MgPd₂In₃ in P6/mmm / HSE / average volume per atom 21.3 A^3/atom